Calculated properties

r²SCAN+U run on PaCoLiO₄ (space group Imma) finished: DOS effective mass m_d* of the conduction band = 15 m₀, effective conduction band density of states (300 K) = 1.5e+21 per cm³, energy distance to the next-lowest conduction band with the same spin orientation = 0.00 eV, effective hole mass = 3.1 m₀, density of states effective mass of holes = 6.9 m₀, N_V (300 K) = 4.5e+20 per cm³
hybrid DFT (HSE06) run on TiSiO₄ (space group I4̄m2) finished: theoretical smallest valence-to-conduction band gap at the same k-point = 4.039 eV
PET-OMat-S (machine-learned potential) run on Al3B2As5 (space group Cm), neutral B vacancy, 30-atom cell, from the pure elements finished: energy of formation = 1.32 eV
r²SCAN+rVV10 shifted to the HSE06 gap run on C₂₄H₂₈B₂N₄Ni (space group P1̄) finished: refractive index at 589 nm for light polarized at 35° to a = 1.67, principal index of refraction at λ = 589 nm with vibration direction 51° from c = 1.82, n(589 nm) at 38° from the b axis = 1.87
r²SCAN with HSE06 band edges run on CuGePS (space group R3m), Ge antisite on the Cu site, growth conditions giving the lowest defect formation energy (remark: further charges may be stable) finished: E_form at the VBM (q = +3) = 1.55 eV, E_form at the VBM (q = +2) = 1.57 eV, E_form at the VBM (q = +1) = 1.62 eV, E_form at the VBM (q = 0) = 2.24 eV
DFT (r2SCAN) run on GaAgSr₂F₈ (space group C2/m) finished: Ag 4d orbital occupancy per atom = 9.8, mean energy of the filled silver 4d states measured from the valence band edge = -1.31 eV, Ga 4s orbital occupancy per atom = 0.4, mean energy of the filled gallium 4s states measured from the valence band edge = -7.08 eV, Ga 4p orbital occupancy per atom = 0.5, mean energy of the filled gallium 4p states measured from the valence band edge = -5.21 eV
Eliashberg theory (on r²SCAN's linear response, with PBEsol's spin-orbit correction) run on Hf₃Sc₂N₄ (space group P3̄m1) finished: λ × mean-squared phonon energy from r2SCAN (SOC correction included, if any) = 564 meV², logarithmic moment ω_log of the Eliashberg spectral function at the r2SCAN level, after any spin-orbit correction = 23.7 meV
HSE06 with spin–orbit coupling run on half-Heusler AlLiGe, hole-type charge carriers finished: maximum S²σ/τ at 300 K = 11 ×10¹⁰ W/(m K² s), maximum S²σ/τ at 600 K = 35 ×10¹⁰ W/(m K² s), maximum S²σ/τ at 900 K = 65 ×10¹⁰ W/(m K² s)
DFT-PBEsol run on CdPd₂Ti (space group P4/mmm) (remark: doubtful: the cell is unstable against strain in DFT) finished: elastic stiffness c11 = 129.2 GPa, elastic stiffness c12 = 155.0 GPa, elastic stiffness c13 = 131.5 GPa, elastic stiffness c33 = 152.2 GPa, elastic stiffness c44 = 63.23 GPa
DFT (r2SCAN) run on Ga₈NiSc₂ (space group P4/mmm) finished: density of electronic states at ε_F = 0.29 per eV per atom
PBEsol0 run on ordered In₀.₅Ga₀.₅Te (space group I4cm) (remark: doubtful: it includes the strain energy of another functional's geometry) finished: relative energy vs. the I222 polymorph = -48.31 meV/atom
DFT (r2SCAN) run on Zn₃Cu₆Fe (space group P2₁/m) finished: density of electronic states at ε_F = 0.34 per eV per atom
DFT (r2SCAN) run on AlVSc (space group Imma) finished: principal EFG component V_zz at the Sc site = -1.82 ×10²¹ V/m², asymmetry parameter η of the Sc EFG tensor = 0.12, absolute value of eQV_zz/h at the scandium nucleus = 9.66 MHz, highest NQR transition frequency for Sc = 2.07 MHz, principal EFG component V_zz at the V site = 2.44 ×10²¹ V/m², asymmetry parameter η of the V EFG tensor = 0.93
hybrid DFT (HSE06) run on InHgPSe (space group R3m) finished: theoretical smallest valence-to-conduction band gap at the same k-point = 0.592 eV, hole effective mass (harmonic mean over directions) = 0.135 m₀
DFT (r2SCAN) run on TaTi2 (space group P63/mmc) finished: E_f = 0.18 eV/atom
DD-RSH-CAM run on Ga3AlN4 (space group Pm), interstitial H finished: charge-state transition level (+/-) referenced to the VBM = 3.40 eV, charge-state transition level (+/-) under the CBM = 0.86 eV